* Al2GaNiRh2Ti3 (Amm2, orthorhombic): PBEsol cell volume V 258.1 Å³, number of atoms in the cell 18
* WTaNa5S8 (P-4, tetragonal): r²SCAN cell volume V 371.2 Å³, number of formula units Z 1
* Ba3GeAlSn2 (Imm2): HISS cell volume V 487.0 Å³, number of formula units Z 2, volume per atom 34.78 Å³
* Hf3HF11 (Ibam, orthorhombic): r²SCAN cell volume V (Z = 4) 730.8 Å³
* baddeleyite-type titanium(IV) oxide (P21/c, monoclinic): PBE cell volume V (12 atoms) 119.4 Å³, volume per atom 9.953 Å³
* Hf3TiBi2P2 (P3m1): rev-vdW-DF2 cell volume V 166.6 Å³, number of formula units Z 1
* In2NP (P3m1, trigonal): PBE cell volume V 251.4 Å³, number of formula units Z 3
* VTaSi3C5 (Cm, monoclinic): PBEsol cell volume V 224.8 Å³, number of atoms in the cell 20